[HSE06] Sc2GaAlO6 (P2_1/c): theoretical direct band gap = 6.71 eV
[HSE06] K4PoSe (P4/mmm): theoretical direct band gap = 2.45 eV, theoretical energy gap including spin-orbit interaction = 1.82 eV, theoretical Eg^dir (with SOC) = 1.82 eV
[GW (G0W0@r²SCAN)] magnesium metastannate (MgSnO3) (I4/mcm): theoretical direct band gap = 4.23 eV, Z_VBM = 0.77, quasiparticle weight at the conduction band minimum = 0.84, theoretical energy gap including spin-orbit interaction = 3.95 eV, theoretical Eg^dir (with SOC) = 4.22 eV [observed: MgSnO3 (phase not stated): optical gap 3.38 eV (film, direct allowed, spray-deposited from 1:1 Mg:Sn solution, annealed at 500 C, Tauc plot)]
[HSE06] Bi2CuSbS5 (Cmc2_1): theoretical direct band gap = 1.24 eV, theoretical energy gap including spin-orbit interaction = 0.77 eV, theoretical Eg^dir (with SOC) = 0.77 eV
[r²SCAN+U] 2H-YCuO2 (P6_3/mmc): theoretical direct band gap = 3.53 eV
[HSE06] ScTa(AsO4)2(SO4) (Cc): theoretical direct band gap = 5.23 eV, theoretical energy gap including spin-orbit interaction = 5.17 eV
[r²SCAN+U] Li2VO2F (C2/m): theoretical direct band gap = 1.46 eV
[r²SCAN+rVV10] TlGa3I8 (C2/m): theoretical direct band gap = 1.98 eV, theoretical energy gap including spin-orbit interaction = 1.88 eV
[r2SCAN] CsBe2InF8 (C2/m): theoretical direct band gap = 6.15 eV
[r2SCAN] Zn3WO6 (P1): theoretical direct band gap = 1.66 eV
[HSE06] Li2YPuS4 (P2/m): theoretical direct band gap = 1.82 eV
[HSE06] KPbPaS4 (Imma): theoretical direct band gap = 2.63 eV, theoretical energy gap including spin-orbit interaction = 2.36 eV, theoretical Eg^dir (with SOC) = 2.39 eV
[HSE06] Cs2VF4 (I4/mmm): theoretical direct band gap = 3.68 eV
[HSE06] AgRuSbO6 (C2/c): theoretical direct band gap = 1.31 eV
[DD-RSH-CAM with spin-orbit coupling] zinc hexathiohypodiphosphate (Zn2P2S6) (C2/m), geometry: r2SCAN-rVV10: theoretical direct band gap = 4.04 eV
[r2SCAN] Tl2SeCl2F4 (I4/mmm): theoretical direct band gap = 2.91 eV, theoretical energy gap including spin-orbit interaction = 2.81 eV